Calculated properties

Na3AuI2 (I4/mmm) was studied in r2SCAN+D3(BJ), where its harmonic average of the effective mass of holes over crystal directions equals 1.259 m_e.

K2CoSi4O10 (P-1) was studied in r2SCAN+U, where its local magnetic moment on Co equals 2.56 Bohr magnetons.

Within r²SCAN, Ca6Pd5Pt (Cmmm, #65) is found to have a shortest Ca–Pt bond length of 3.00 Å and a shortest Ca–Pd bond length of 3.01 Å.

Ti2GaN (R-3m, #166) (+1.5% shear strain between [1-100] and [0001]) was studied in r2SCAN+rVV10, where its N(E) within ~0.2 eV of E_F equals 0.397 states/eV per atom, its average band velocity magnitude at E_F equals 3.615 10⁵ m/s, its energy relative to the unstrained structure equals 0.957 meV atom⁻¹ and its stress in shear equals 1.617 GPa.

AgBa2ReO6 (Fm-3m) was studied in LDA, where its harmonic average of the effective mass of holes over crystal directions equals 0.686 m_e.

Within r²SCAN, Ti6IrAs2 (P-62m) is found to have a ħω_p of 2.30 eV, a root-mean-square Fermi velocity of 2.27 ×10⁵ m/s, a ρ_0 × λ of 23.7 ×10⁻¹⁶ Ω m², a lowest Drude plasma frequency of 1.51 eV, a Drude plasma energy (maximum over directions) of 3.37 eV and a resistivity scaling figure of merit ρλ for the best axis of 12.3 ×10⁻¹⁶ Ω m².

In4Te3N (Pm-3m, #221) was studied in MS-B86bl, where its formation energy per atom equals 0.35 eV/atom.

Within r²SCAN, Cs2CdS2 (Ibam, #72) (-0.8% biaxial strain in the (010) plane) is found to have a unit-cell edge length a of 7.370 Å, a unit cell dimension b of 14.12 Å, a cell length c of 6.712 Å, a theoretical density of 4.206 g/cm3, a mean nearest-neighbor separation of 2.974 Å and a min. Cs–1NN distance of 3.563 Å.

Within r2SCAN + SOC, holes in the valence band of CoTaTe2 (P3m1, #156) (remark: The undoped crystal's own electrons and holes change the coefficient by 10 μV/K or more up to 10¹⁹ per cm³ at 600 K and up to 10²⁰ at 900 K, and the second set's often at heavier doping and lower temperature too. Those values hang on the gap, and on giving electrons and holes the same relaxation time. r2SCAN usually makes a gap too narrow. HSE06 gives these bands a gap of 0.70 eV) is found to have a 300 K Seebeck coefficient when doped to 1e+18 carriers per cubic centimeter of 541 uV/K, a 300 K Seebeck coefficient when doped to 1e+19 carriers per cubic centimeter of 346 uV/K, a 300 K Seebeck coefficient when doped to 1e+20 carriers per cubic centimeter of 169 uV/K and a 300 K Seebeck coefficient when doped to 1e+21 carriers per cubic centimeter of 43 uV/K.

Within r²SCAN, HfTi4Mn (C2/m, #12) is found to have an imaginary dielectric function ε_2 (interband only) at 0.5 eV of 72, an imaginary dielectric function ε_2 (interband only) at 0.75 eV of 46, an imaginary dielectric function ε_2 (interband only) at 1 eV of 38, an imaginary dielectric function ε_2 (interband only) at 1.25 eV of 37, an imaginary dielectric function ε_2 (interband only) at 1.5 eV of 30 and an imaginary dielectric function ε_2 (interband only) at 2 eV of 28.

Pnma La2TiO5(001) on Pm-3m SrTiO3(110) was studied in r2SCAN+rVV10 with HSE06 band edges, where its valence band offset of La2TiO5 with respect to SrTiO3 equals -0.539 eV and its conduction band offset of La2TiO5 with respect to SrTiO3 equals 1.22 eV.

Within isotropic Eliashberg theory in PBEsol, PrIr3B2 (P6/mmm) is found to have a superconducting critical temperature T_c from the isotropic Eliashberg equations of 3.2 K.